Compound	Space group	System	Method	Remark	Result
BiMg7	P-6m2, #187	-	DFT-r2SCAN	-	Bi-site Vzz 14.4 ×10²¹ V/m²; η of the EFG at Bi 0.00; magnitude of the Bi quadrupole coupling constant 147 MHz; highest nuclear quadrupole resonance frequency of bismuth 24.5 MHz
AlHO3Sr2	I4mm, #107	-1.5% equibiaxial strain in (110)	DFT-r2SCAN	without LO-TO splitting	highest Γ-point phonon frequency 985 1/cm
SbAsSe4	Cm	-	r2SCAN+rVV10	-	atomic volume 27.5 Å^3/atom
Hf3Te8V	R-3m, #166	-	r2SCAN + spin-orbit coupling	-	μ₀M_spin 0.05 T
NdRuSi2	P21/m	-	DFT-r2SCAN	-	λ 0.48; share of the total EPC constant due to the three lowest-frequency phonon branches 25 %; superconducting Tc without 4f moments 1.1 K; Tc (anisotropic gap, no 4f moments) 1.4 K; Tc (McMillan, no 4f moments) 1.3 K; critical temperature Tc from the Allen–Dynes formula with the 4f electrons treated as nonmagnetic 1.4 K
C2Cr2Sr	I4/mmm, #139	+1% equibiaxial strain in (001)	DFT-r2SCAN	-	DOS near EF (about ±0.2 eV) 0.390 states/eV per atom; DOS spin polarization near EF 19.54 %; largest local magnetic moment (spin contribution) 1.879 Bohr magnetons; strain-induced change in total energy 1.228 meV per atom; mean in-plane normal stress in the tension-positive convention 1.804 GPa
BCaCo	P4/nmm, #129	-	r2SCAN+rVV10	-	theoretical bandgap energy 0.00 eV
Y3ZnIn2	P4/mmm	-	DFT-r2SCAN	-	per-atom electron population of the occupied In(5p) states 2.3; EF-referenced center of mass of the occupied In 5p partial DOS -2.11 eV
Ba2Mn2Sb2O	P63/mmc	at 600 K	r2SCAN+rVV10	-	frequency at which the normalised accumulated lattice thermal conductivity for 100 nm crystallites reaches 50% 56 1/cm; frequency at which the normalised accumulated lattice thermal conductivity for 100 nm crystallites reaches 90% 94 1/cm
orthorhombic AgCl2Cs	-	electrons as charge carriers	HSE06 + spin-orbit coupling	-	Seebeck coefficient α for a doping density of 1e+18/cm³ at 600 K -464 μV K⁻¹; Seebeck coefficient α for a doping density of 1e+19/cm³ at 600 K -270 μV K⁻¹; Seebeck coefficient α for a doping density of 1e+20/cm³ at 600 K -104 μV K⁻¹
C8H9NO9Zn	P-1, #2	-	r2SCAN+rVV10	-	theoretical Eg^dir 2.62 eV
MoNiIr2	I4/mmm	-	DFT-r2SCAN	-	Mo-site Vzz -1.74 ×10²¹ V/m²; η of the EFG at Mo 0.00; magnitude of the Mo quadrupole coupling constant 0.926 MHz; highest nuclear quadrupole resonance frequency of molybdenum 0.278 MHz; Ni-site Vzz -0.60 ×10²¹ V/m²; η of the EFG at Ni 0.00
BrClGd2O2	P4mm, #99	-	r2SCAN+rVV10	-	per-atom electron population of the occupied Gd(5d) states 1.2; Gd 5d-band center vs. VBM (occupied states) -2.31 eV; per-atom electron population of the occupied Gd(4f) states 7.1; Gd 4f-band center vs. VBM (occupied states) -2.49 eV; per-atom electron population of the occupied O(2p) states 4.8; O 2p-band center vs. VBM (occupied states) -1.68 eV
CoNi2Si	F-43m, #216	-	PBEsol+DMFT	-	theoretical bandgap energy 0.00 eV
Cu3S4Sb	Pmn21, #31	-	r2SCAN + spin-orbit coupling	The undoped crystal's own electrons and holes change the coefficient by 10 μV/K or more up to 10²⁰ per cm³ at 300 K, up to 10²⁰ at 600 K and up to 10²¹ at 900 K, and the second set's often at heavier doping and lower temperature too. Those values, of which some even have their sign reversed, hang on the gap, and on giving electrons and holes the same relaxation time. r2SCAN usually makes a gap too narrow. HSE06 gives these bands a gap of 0.49 eV	intrinsic conductivity per unit relaxation time (σ/τ) at T = 300 K 1.1 ×10¹⁸ per Ω m s; intrinsic conductivity per unit relaxation time (σ/τ) at T = 600 K 4.0 ×10¹⁸ per Ω m s; intrinsic conductivity per unit relaxation time (σ/τ) at T = 900 K 8.4 ×10¹⁸ per Ω m s
CaCo2N2	P-3m1, #164	-	DFT-r2SCAN	-	mass density 5.52 g/cm³; signed distance to the hull of all other phases (positive above) 137 meV per atom; cohesion energy 4.51 eV per atom; electronic DOS g(EF) 0.55 per eV per atom